## AgNCO (#11)
rVV10 results
unit cell volume: 120.4 Å³
number of atoms in the cell: 8

## Zr3TiMoC4 (Cm)
DFT-PBEsol results
unit cell volume: 230.0 Å³
number of atoms in the cell: 18

## SnSi4Ge11 (#6)
DFT-r2SCAN results
conventional cell volume (16 atoms): 363.6 Å³

## K3AlF6 (Fm-3m)
SevenNet-l3i5 (machine-learned potential) results
unit cell volume (Z = 4): 657.7 Å³

## YScIn (#194)
r2SCAN+rVV10 results
unit cell volume (Z = 2): 152.7 Å³
volume per atom: 25.45 Å³

## CsBeI3 (#160)
DFT-r2SCAN results
unit cell volume (hexagonal axes): 672.2 Å³
number of formula units Z: 3
volume per atom: 44.81 Å³

## SrCaMg4Pt2 (#6)
DFT-PBEsol results
unit-cell volume: 185.5 Å³
number of atoms in the cell: 8

## Sc2Se2S (#71)
DFT-PBEsol results
unit cell volume: 222.3 Å³
number of formula units Z: 2

## RbNiBiF6 (Imma)
PBE+U results
unit cell volume (36 atoms): 695.9 Å³
volume per atom: 19.33 Å³

## NbPt2 (#71)
DFT-HSE06 results
unit cell volume (Z = 2): 93.81 Å³

## beta-Mg3As2 (P-3m1)
r2SCAN+rVV10 results
volume of the unit cell: 105.0 Å³
number of atoms in the cell: 5

## PdNiB2 (Pmn21)
r2SCAN+rVV10 results
volume of the unit cell: 72.99 Å³
number of formula units Z: 2

## LiBaSr2Sc2GaAs2O5 (#74)
DFT-r2SCAN results
unit cell volume (112 atoms): 1886 Å³
volume per atom: 16.84 Å³

## KNiFeF6 (#99)
r2SCAN+U results
unit-cell volume: 124.4 Å³
number of formula units Z: 1
volume per atom: 13.82 Å³

## Zr4V5 (#139)
PET-OMat-S (machine-learned potential) results
volume of the conventional unit cell: 318.4 Å³
number of atoms in the cell: 18

## In14Ga13As2P27 (#146)
r2SCANh results
cell volume V (hexagonal axes): 3877 Å³
number of atoms in the cell: 168

## Na3NpGe2Se6 (#12)
r2SCAN+rVV10 results
volume of the unit cell (Z = 2): 576.0 Å³

## Zr2WGe2 (#127)
DFT-r2SCAN results
conventional cell volume: 177.5 Å³
number of atoms in the cell: 10
volume per atom: 17.75 Å³

## CdV2O4 (#63)
DFT-PBEsol results
remark: not the ground state
unit cell volume (28 atoms): 278.1 Å³

## Co3RhAs4 (#6)
DFT-r2SCAN results
conventional cell volume: 110.2 Å³
number of formula units Z: 1

## BaNb2O3(PO4)2 (#155)
DFT-r2SCAN results
conventional cell volume (hexagonal axes, 48 atoms): 662.4 Å³

## AlB3P4 (#8)
DFT-r2SCAN results
cell volume V: 219.3 Å³
number of formula units Z: 2

## InTaSe2 (#187)
DFT-r2SCAN results
unit cell volume: 95.48 Å³
number of atoms in the cell: 4
volume per atom: 23.87 Å³

## Y3GaAl2N6 (P3m1)
DFT-PBEsol results
volume of the unit cell (Z = 2): 340.9 Å³
volume per atom: 14.21 Å³

## YCo3O6 (C2/m)
DFT-r2SCAN results
cell volume: 214.6 Å³
number of formula units Z: 2

## lithium stannate (#65)
DFT-HSE06 results
volume of the conventional unit cell (Z = 2): 123.6 Å³

## Ce2In5Cl12 (C2/m)
r2SCAN+U results
unit cell volume (Z = 2): 1113 Å³

## Be3HgS4 (#215)
DFT-HSE06 results
unit cell volume (8 atoms): 135.1 Å³

## VFe2ScN (#123)
TM results
unit cell volume (5 atoms): 59.75 Å³

## CaAl2As2 (#166)
DFT-r2SCAN results
volume of the unit cell (hexagonal axes, 15 atoms): 349.4 Å³

## Ti2Co3Sn2 (#160)
DFT-PBEsol results
unit cell volume (hexagonal axes, Z = 3): 309.7 Å³

## Hf3NbB8 (P6/mmm)
DFT-PBE results
unit cell volume (12 atoms): 117.4 Å³
volume per atom: 9.781 Å³